Calculated properties

| formula | space group | system | theory | result | measured |
|---|---|---|---|---|---|
| Cr2IrPt5 | Cmmm | - | DFT (PBE) | density 17.83 g/cm³; energy above competing phases 22 meV/atom; cohesive energy 5.63 eV/atom; states at Fermi level 1.12 per eV per atom | - |
| F6GeHg2Sr | Fm-3m | - | r2SCAN meta-GGA | density 6.64 g/cm³; energy above competing phases 160 meV/atom; cohesive energy 3.69 eV/atom | - |
| InSn3 | I4/mmm | - | r2SCAN meta-GGA | density 7.226 g/cm³; mean distance to the nearest neighbour 3.310 Å; lattice constant a 4.983 Å; lattice constant c 8.716 Å; mean distance from In to its 12 nearest neighbours 3.381 Å; mean distance from Sn to its 12 nearest neighbours 3.381 Å | - |
| titanium tetrafluoride | I4/mmm | spin-unpolarized | r²SCAN+U | density 3.36 g/cm³ | TiF4 (Pnma): density 2.798 g/cm³ (293.7 K) |
| CaFSbZn | P4/nmm | - | r2SCAN meta-GGA | density 5.14 g/cm³; energy above competing phases 45 meV/atom; cohesive energy 3.63 eV/atom | - |
| ScPt3B | P4mm | - | r2SCAN meta-GGA | density 14.18 g/cm³; cohesive energy 6.33 eV/atom; states at Fermi level 0.222 per eV per atom | - |
| sodium orthoniobate | C2/m | - | r2SCAN meta-GGA | density 3.99 g/cm³; energy above competing phases 75 meV/atom; cohesive energy 4.99 eV/atom | Na3NbO4 (monoclinic, C2/m): density 3.84 g/cm³ |
| Lu3Rb3S4Te2 | R-3m | - | r²SCAN+rVV10 | density 5.62 g/cm³; cohesive energy 4.70 eV/atom | - |
| BaF4Pb | P4/nmm | - | r²SCAN+rVV10 | density 6.86 g/cm³; energy above competing phases 32 meV/atom; cohesive energy 4.85 eV/atom | - |
| Li3OsO4 | P21/c | - | r2SCAN meta-GGA | density 6.60 g/cm³; energy above competing phases 51 meV/atom; cohesive energy 4.77 eV/atom | - |
| Co4LiP4Sr | P4/mmm | - | r2SCAN meta-GGA | density 5.26 g/cm³; energy above competing phases 13 meV/atom; cohesive energy 4.30 eV/atom; states at Fermi level 0.54 per eV per atom | - |
| tetragonal spinel Cu2GeO4 | - | - | DFT (PBEsol) | density 5.74 g/cm³ | - |